DFT results

DFT-LDA gives Gd1 La1 O2 S1 [P3m1, no. 156] (remark: another spin order may be lower) a magnetic moment of 7.0 μB per formula unit.
r²SCAN+U gives F2 Fe2 O1 Se2 Sr2 [I4/mmm, no. 139] a net magnetic moment of 0.00 μB/formula unit.
HSEsol predicts that KYTe₂ (potassium yttrium telluride) [R3̄m, no. 166] has a net magnetic moment per formula unit of 0.00 μB.
r²SCAN+U predicts that CuNi₃O₄ (copper nickel oxide) [C2/m, no. 12] (remark: the magnetic order is undecided) has a net moment per formula unit of 1.00 μB.
r2SCAN meta-GGA predicts that the Ti-Ta-Nb compound TiTa₃Nb₂ [Cmmm, no. 65] has a total spin moment of 0.00 μB per formula unit.
r²SCAN+rVV10 predicts that PtIn2Se4 [I4/m] has a net moment of 0.00 μB/formula unit.
DFT (PBE) predicts that VReB2 [P21/c] has a net magnetic moment of 0.00 μB/formula unit.
RPBE gives monoclinic Cr₃Se₄ [C2/m, no. 12] a net moment of 10.00 μB per formula unit.
r2SCAN meta-GGA gives Gd2MgGeO6 [R-3] a magnetic moment per formula unit of 0.00 μB.
r2SCAN meta-GGA gives SrPt₃O₆ (strontium platinum oxide) [C2/m, no. 12] a net magnetic moment of 0.00 μB/formula unit.
DFT (PBEsol) gives the Ru-Co-Rh compound RuCoRh [I4mm, no. 107] (remark: doubtful; another spin order may be lower) a magnetic moment of 0.66 μB per formula unit.
HSE06 hybrid DFT gives KBi₅S₈ (potassium bismuth sulfide) [C2/m, no. 12] a net moment per formula unit of 0.00 μB.
DD-r²SCANH gives K₂MnH₆ (potassium manganese hydride) [Fm3̄m, no. 225] (remark: other calculations of this phase find no net moment) a net moment of 3.00 μB per formula unit.
r2SCAN meta-GGA predicts that spinel CoFe₂S₄ has a magnetic moment of 5.36 μB/formula unit.
r²SCAN+rVV10 gives HfTaC₂ (hafnium tantalum carbide) [R3̄m, no. 166] a magnetic moment of 0.00 μB/formula unit.
r²SCAN+rVV10 predicts that Ba₄SnS₅ (barium tin sulfide) [R3̄m, no. 166] has a magnetic moment per formula unit of 0.00 μB.
r2SCAN meta-GGA gives Ba3Bi2TeO9 [P-3c1] a net moment of 0.00 μB/formula unit.
r2SCAN meta-GGA gives MgAuSb (magnesium gold antimonide) [F4̄3m, no. 216] a net moment per formula unit of 0.00 μB.
r²SCAN+rVV10 predicts that As1 Se3 Te1 [P2₁/m, no. 11] has a net moment of 0.00 μB per formula unit.
r²SCAN+rVV10 gives CaMg₃Te₄ (calcium magnesium telluride) [P4/mmm, no. 123] a magnetic moment of 0.00 μB/formula unit.
r²SCAN+rVV10 predicts that F1 O4 P1 Sn2 [P1̄, no. 2] has a magnetic moment of 0.00 μB/formula unit.
r²SCAN+U gives PbFe2V2O8F2 [C2/m] a total spin moment per formula unit of 0.00 μB.
r²SCAN+rVV10 gives Ge2 N4 Sc2 Se1 [Amm2, no. 38] a total spin moment per formula unit of 0.00 μB.
EV93 gives trirutile NiTa₂O₆ (remark: other calculations of this phase find no net moment) a total magnetic moment of 2.00 μB/formula unit.